{"formula": "monoclinic TiCr3B4", "sg": "Cm, monoclinic", "xc": "r2SCAN meta-GGA", "maximum on-site magnetic moment [μ_B]": 1.15, "magnetisation μ0M [T]": 0.00, "modulus of the electron spin polarization P(EF) [%]": 0.0, "energetic preference for ferromagnetism over the lowest-lying alternative ordering [meV per magnetic atom]": -8.2}
{"formula": "YbMnB4", "sg": "P4/mmm", "xc": "r2SCAN meta-GGA", "maximum on-site magnetic moment [μ_B]": 2.62, "magnetisation μ0M [T]": 0.00, "modulus of the electron spin polarization P(EF) [%]": 0.0, "energetic preference for ferromagnetism over the lowest-lying alternative ordering [meV per magnetic atom]": -110}